Formula, Symmetry, Functional, Remark, Magnetic moment per formula unit [μB]
K3Ta(O2)4, No. 121, r2SCAN+rVV10, -, 0.00
MnNi2Ag3, Fd-3m, r²SCAN, -, 4.34
K2Cu5(OH)4Cl8·2H2O, No. 7, r²SCAN, -, 1.00
TiNb3S6, No. 182, r²SCAN, -, 1.0
Cr5Rh, No. 123, r²SCAN, -, 3.17
KNaAl2H8, No. 166, r2SCAN+rVV10, -, 0.00
CuMgP2O7, No. 15, BEEF-vdW, another spin order may be lower, 1.00
MnPd2PtO6, No. 65, PBEsol, another spin order may be lower, 3.50
H2O, No. 72, r2SCAN+rVV10, -, 0.00
MoWCo4, No. 216, WC, doubtful; another spin order may be lower, 0.96
Cs4RbBiNbO3, No. 58, r2SCAN+rVV10, -, 0.00
CrAg3S4, No. 42, r²SCAN, another spin order may be lower, 1.01
Mn(BF4)2, No. 62, r2SCAN+U, -, 0.00
Ag16Mg7CdO32, No. 82, r²SCAN, -, 0.00
NaInSe2, No. 43, r2SCAN+rVV10, -, 0.00
Ba2In3Bi4, No. 64, r2SCAN+rVV10, -, 0.00